Calculated properties

crystal  theory  remark  electronic dielectric constant  static dielectric constant
amorphous lanthanum scandium titanium zirconium oxide (Sc/(La+Sc+Ti+Zr) = 0.24, Ti/(La+Sc+Ti+Zr) = 0.23, Zr/(La+Sc+Ti+Zr) = 0.16)  r²SCAN+rVV10  a learned potential made the glass  4.47  22.9
a-Se-Sb-Te-Ge (20 at.% Sb, 16 at.% Te and 14 at.% Ge, balance Se)  r²SCAN+rVV10  a learned potential made the glass  9.54  18.6
a-AlON (44.3 at.% Al, 34 at.% O and 21.7 at.% N)  r²SCAN+rVV10  a learned potential made the glass  3.35  9.07
a-In$_{31.4}$O$_{59.5}$Sn$_{3.2}$Zn$_{5.9}$  r²SCAN+rVV10  a learned potential made the glass  4.57  17.1
amorphous boron silicon oxide (Si/(B+Si) = 0.48)  r²SCAN+rVV10  a learned potential made the glass  2.19  3.66
a-ITZO (Zn:Sn:In = 55:30:15)  r²SCAN+rVV10  a learned potential made the glass  4.30  14.3
amorphous As30Ge24S26Se20  r²SCAN+rVV10  a learned potential made the glass  7.62  10.5
amorphous Al50Ti50 oxide  r²SCAN+rVV10  a learned potential made the glass  4.28  17.8
a-SiMgON (33.9 at.% Si, 6.5 at.% Mg, 30.4 at.% O and 29.2 at.% N)  r²SCAN+rVV10  a learned potential made the glass  3.17  7.46
a-Se-Ge-Si (23 at.% Ge and 6 at.% Si, balance Se)  r²SCAN+rVV10  a learned potential made the glass  5.80  8.00
a-HfScAlON (23.5 at.% Hf, 11.7 at.% Sc, 3.9 at.% Al, 42 at.% O and 18.9 at.% N)  r²SCAN+rVV10  a learned potential made the glass  5.10  21.7
amorphous silicon calcium titanium boron oxide (Ca/(Si+Ca+Ti+B) = 0.16, Ti/(Si+Ca+Ti+B) = 0.15, B/(Si+Ca+Ti+B) = 0.11)  r²SCAN+rVV10  a learned potential made the glass; the cells have voids  2.60  6.54